Na4ZrMo4O16 (I41/a)
functional: r2SCAN meta-GGA
ΔE_hull: 0.0 meV atom⁻¹
cohesive energy: 5.52 eV per atom
crystal density: 3.85 g/cm³

RbNiIrCl6 (P312)
functional: r2SCAN+U+rVV10
ΔE_hull: 34 meV atom⁻¹
crystal density: 3.79 g/cm³
formation enthalpy with spin-orbit coupling: -1.146 eV per atom

CsPdAlF6 (Pnma)
functional: r2SCAN meta-GGA
ΔE_hull: 0.0 meV atom⁻¹
cohesive energy: 4.45 eV per atom
crystal density: 4.56 g/cm³

EuYbH2I2 (P4mm)
functional: r2SCAN+rVV10
ΔE_hull: 12 meV atom⁻¹
cohesive energy: 3.33 eV per atom
crystal density: 6.77 g/cm³
formation enthalpy with spin-orbit coupling: -1.268 eV per atom

Ca2AgCuF8 (P-1)
functional: r2SCAN meta-GGA
ΔE_hull: 37 meV atom⁻¹
cohesive energy: 4.39 eV per atom
crystal density: 4.21 g/cm³

zircon-type uranous silicate
functional: r2SCAN+U
ΔE_hull: 0.0 meV atom⁻¹
crystal density: 7.14 g/cm³
experiment: density 7.155 g/cm³ (coffinite (zircon type), 298 K, X-ray diffraction)

MgMo2O2(PO4)2 (P1)
functional: r2SCAN+U
ΔE_hull: 38 meV atom⁻¹
crystal density: 3.87 g/cm³

KFeB4O6F3 (P21/c)
functional: r2SCAN+U
ΔE_hull: 0.0 meV atom⁻¹
crystal density: 3.15 g/cm³

C14H12CdN8S2 (P-1)
functional: r2SCAN+rVV10
ΔE_hull: 273 meV atom⁻¹
cohesive energy: 4.86 eV per atom
crystal density: 1.85 g/cm³

C24H26N2O2Si2 (P-1)
functional: r2SCAN+rVV10
ΔE_hull: 318 meV atom⁻¹
cohesive energy: 4.89 eV per atom
crystal density: 1.25 g/cm³

LiNpF6 (Fm-3m)
functional: r2SCAN meta-GGA
ΔE_hull: 0.0 meV atom⁻¹
cohesive energy: 4.90 eV per atom
crystal density: 4.37 g/cm³
formation enthalpy with spin-orbit coupling: -3.526 eV per atom

Mg3CrN3 (P63/mmc)
functional: r2SCAN meta-GGA
ΔE_hull: 129 meV atom⁻¹
cohesive energy: 4.06 eV per atom
crystal density: 3.14 g/cm³

FrCoF6 (P-1)
functional: r2SCAN+U
ΔE_hull: 0.0 meV atom⁻¹
crystal density: 4.82 g/cm³
formation enthalpy with spin-orbit coupling: -1.958 eV per atom

zirconium monosulfide (I41md)
functional: r2SCAN meta-GGA
ΔE_hull: 16 meV atom⁻¹
cohesive energy: 6.17 eV per atom
crystal density: 5.72 g/cm³

K2ZrGe2O6 (C2/m)
functional: r2SCAN meta-GGA
ΔE_hull: 15 meV atom⁻¹
cohesive energy: 5.27 eV per atom
crystal density: 4.09 g/cm³

Y2Cr4Ga3N3 (C2/c)
functional: r2SCAN meta-GGA
ΔE_hull: 46 meV atom⁻¹
cohesive energy: 4.57 eV per atom
crystal density: 6.45 g/cm³

Tl3Ce2USe6 (C2/m)
functional: r2SCAN+rVV10
ΔE_hull: 4 meV atom⁻¹
cohesive energy: 4.61 eV per atom
crystal density: 7.23 g/cm³
formation enthalpy with spin-orbit coupling: -1.403 eV per atom

Sr2CuO2(CO3) (I4/m)
functional: r2SCAN meta-GGA
ΔE_hull: 23 meV atom⁻¹
cohesive energy: 5.46 eV per atom
crystal density: 4.81 g/cm³

Cd2TeS (I-42d)
functional: r2SCAN+rVV10
ΔE_hull: 19 meV atom⁻¹
cohesive energy: 2.69 eV per atom
crystal density: 5.42 g/cm³
formation enthalpy with spin-orbit coupling: -0.627 eV per atom

Na3LaU2Te6 (C2/m)
functional: r2SCAN+rVV10
ΔE_hull: 0.0 meV atom⁻¹
cohesive energy: 4.21 eV per atom
crystal density: 6.01 g/cm³
formation enthalpy with spin-orbit coupling: -1.295 eV per atom

GdBiO4 (C2/c)
functional: r2SCAN meta-GGA
ΔE_hull: 6 meV atom⁻¹
cohesive energy: 5.10 eV per atom
crystal density: 8.77 g/cm³
formation enthalpy with spin-orbit coupling: -2.077 eV per atom

BaSc(AsO4)2 (C2/m)
functional: r2SCAN meta-GGA
ΔE_hull: 98 meV atom⁻¹
cohesive energy: 5.06 eV per atom
crystal density: 3.97 g/cm³

Tl2GaCl3 (Immm)
functional: r2SCAN+rVV10
ΔE_hull: 132 meV atom⁻¹
cohesive energy: 2.96 eV per atom
crystal density: 5.33 g/cm³
formation enthalpy with spin-orbit coupling: -0.954 eV per atom

Ag2ICl (I-42d)
functional: r2SCAN+rVV10
ΔE_hull: 58 meV atom⁻¹
cohesive energy: 2.69 eV per atom
crystal density: 5.24 g/cm³
formation enthalpy with spin-orbit coupling: -0.403 eV per atom

Pb3Se2Cl2 (C2/m)
functional: r2SCAN+rVV10
ΔE_hull: 71 meV atom⁻¹
cohesive energy: 3.42 eV per atom
crystal density: 6.62 g/cm³
formation enthalpy with spin-orbit coupling: -0.839 eV per atom

monoclinic copper difluoride
functional: r2SCAN meta-GGA
ΔE_hull: 0.0 meV atom⁻¹
cohesive energy: 3.72 eV per atom
crystal density: 4.90 g/cm³
experiment: cohesive energy 3.55 eV per atom (heats of formation), density 4.85 g/cm³

RbPaWO6 (Imma)
functional: r2SCAN meta-GGA
ΔE_hull: 60 meV atom⁻¹
cohesive energy: 6.47 eV per atom
crystal density: 6.24 g/cm³
formation enthalpy with spin-orbit coupling: -2.904 eV per atom

Eu6NpO12 (R-3)
functional: r2SCAN meta-GGA
ΔE_hull: 0.0 meV atom⁻¹
cohesive energy: 5.95 eV per atom
crystal density: 7.92 g/cm³
formation enthalpy with spin-orbit coupling: -3.273 eV per atom

C6H6N2O4 (Pc)
functional: r2SCAN+rVV10
ΔE_hull: 148 meV atom⁻¹
cohesive energy: 5.06 eV per atom
crystal density: 1.78 g/cm³

BaAlSi4O3N5 (Cmc21)
functional: r2SCAN meta-GGA
ΔE_hull: 40 meV atom⁻¹
cohesive energy: 6.07 eV per atom
crystal density: 3.62 g/cm³

Li6PS5At (Cc)
functional: r2SCAN meta-GGA
ΔE_hull: 0.0 meV atom⁻¹
crystal density: 2.76 g/cm³
formation enthalpy with spin-orbit coupling: -1.181 eV per atom

Sr2ZnGe (P21/m)
functional: r2SCAN meta-GGA
ΔE_hull: 39 meV atom⁻¹
cohesive energy: 2.75 eV per atom
crystal density: 4.36 g/cm³